DFT results

[PET-OMat-S (machine-learned potential)] hexagonal ReFe3 in P63/mmc, #194: cell volume (8 atoms) = 91.61 Å³, volume per atom = 11.45 Å³
[r2SCAN meta-GGA] orthorhombic YAgSSe in Cmm2, #35: unit-cell volume = 371.2 Å³, number of atoms in the cell = 16
[PET-OMat-S (machine-learned potential)] rhombohedral Mg2LuAu2Ga2 in R-3m, #166: volume of the unit cell (hexagonal axes) = 413.8 Å³, number of formula units Z = 3, volume per atom = 19.70 Å³
[r2SCAN meta-GGA] tetragonal BeZnSi2P4 in I-42m, #121: unit cell volume = 283.0 Å³, number of atoms in the cell = 16, volume per atom = 17.69 Å³
[PET-MAD-S 1.6 (machine-learned potential)] cubic ScCd3Ag4 in Im-3m, #229: conventional cell volume = 304.7 Å³, number of atoms in the cell = 16
[r2SCAN meta-GGA] tetragonal LaMnO3 in P4/mbm, #127: conventional cell volume (10 atoms) = 119.3 Å³
[r2SCAN+U+rVV10] triclinic CrSbO2F6 in P-1, #2: volume of the conventional unit cell (20 atoms) = 251.4 Å³, volume per atom = 12.57 Å³
[MACE-MPA-0 (machine-learned potential)] rhombohedral CoNi3Si8 in R-3m, #166: conventional cell volume (hexagonal axes, 36 atoms) = 479.1 Å³, volume per atom = 13.31 Å³
[r2SCAN meta-GGA] tetragonal TiPd6Au in P4/mmm, #123: unit cell volume = 121.4 Å³, number of atoms in the cell = 8, volume per atom = 15.17 Å³
[PET-OMat-S (machine-learned potential)] orthorhombic Ni3Li in Pmm2, #25: volume of the unit cell (4 atoms) = 43.13 Å³
[PET-OMAD-S (machine-learned potential)] cubic PbTiO3 in Pm-3m, #221: unit cell volume (Z = 1) = 60.23 Å³, volume per atom = 12.05 Å³
[GGA-PBE] hexagonal ZrMoO2 in P-6, #174: cell volume (12 atoms) = 145.4 Å³